{"compound": "GeS(001) surface", "space_group": "Pmma, orthorhombic", "system": "top layer S, then Ge", "method": "r2SCAN+rVV10", "cleavage energy [meV/Å²]": 10.0, "direction-averaged surface stress (tensile positive) [N/m]": 0.0}
{"compound": "In2(C2O4)(SeO3)2·4H2O(010) surface", "space_group": "P-1, triclinic", "system": "top layer H, then O", "method": "r2SCAN+rVV10", "cleavage energy [meV/Å²]": 20.8, "direction-averaged surface stress (tensile positive) [N/m]": 0.2}
{"compound": "HfZrSe4", "space_group": "C2/m", "system": "(100) surface, ending in 2 Se over HfZr", "method": "r2SCAN+rVV10", "cleavage energy [meV/Å²]": 17.8, "direction-averaged surface stress (tensile positive) [N/m]": 0.0}